Computed values

* beta-Sr₂CrO₄: r2SCAN+U energy offset ΔE to the next same-spin valence band 0.00 eV
* ZnGa₂Al (P4/mmm): r2SCAN (remark: elastically unstable) density ρ 5.93 g/cm³
* MgZn₄Se₂Te₃ (R3m), ε_[112̄0] = -1%, uniaxial: PBEsol m_e* 0.10 m₀
* RbTlPaBr₆ (P3̄1c): HSE06 computed energy band gap 3.28 eV